Calculated properties

| Formula | Symmetry | System | Method | Remark | Result |
|---|---|---|---|---|---|
| LaTlS$_{2}$ | R-3m | (0001) slab | r2SCAN+rVV10 | may be polar | surface energy 0.86 J/m2 |
| YZrP2 | R-3m | - | r²SCAN | - | plasma frequency 4.97 eV; rms Fermi velocity 7.03 ×10⁵ m/s; resistivity times mean free path 14.7 ×10⁻¹⁶ Ω m²; lowest plasma frequency 4.85 eV; highest plasma frequency 5.03 eV; resistivity times mean free path along best axis 14.5 ×10⁻¹⁶ Ω m² |
| RhVZr$_{2}$ | P4/mmm | - | r²SCAN | - | colour CIELAB (L*) 78; colour CIELAB (a*) 1; colour CIELAB (b*) 7; colour CIELAB (C*) 7 |
| Pd$_{2}$Ni | P4/mmm | - | r²SCAN | - | bulk modulus 188 GPa |
| AlIrNbLi | P4$_{2}$22 | - | SCAN | doubtful: it includes the strain energy of another functional's geometry | energy relative to the F-43m order 422.4 meV/atom |
| NaFeO$_{2}$ (sodium ferrite) | P4$_{1}$2$_{1}$2 | - | r2SCAN+U | without LO-TO splitting | highest zone-center phonon frequency 740 cm-1 |
| CaRhSn2 | - | (001) film, about 15 Å thick | PBEsol | - | lattice constant a 4.320 Å; lattice constant b 10.79 Å; mean distance to the nearest neighbour 2.741 Å; height between the outermost atoms 14.02 Å |
| FeInB$_{2}$O$_{6}$ | R-3 | - | r2SCAN+U | - | bulk over shear modulus 2.09; longitudinal sound speed 7.85 km/s; transverse sound speed 4.24 km/s; mean sound speed 4.74 km/s; Debye temperature 660 K; minimum lattice thermal conductivity 2.0 W/(m K) |